Computed values

Crystal  Symmetry  Theory  Remark  TO phonon at Γ [cm⁻¹]
potassium lead chloride  P2₁/c, no. 14  HSEsol  it relaxed far from the starting structure; the highest polar mode's  218